PbSnS₂ in Amm2, orthorhombic, -0.5% biaxial strain in the (001) plane
functional: r2SCAN+rVV10
cell volume per atom: 24.6 Å³/atom

ZnGaN2 in R-3m
functional: r2SCAN
magnetic moment per atom: 0.00 Bohr magnetons per atom

Rb₂ZnSnTe₄ in I-42m, tetragonal
functional: PBEsol
direction-averaged hole mass m_h (harmonic mean): 0.651 m₀
G_Hill: 10.16 GPa
modulus of elasticity (Hill average): 25.85 GPa
single-crystal elastic constant C11: 32.30 GPa
single-crystal elastic constant C12: 12.27 GPa

PdPt₂Au₉ in P4/mmm, tetragonal
functional: r2SCAN
K_0: 171 GPa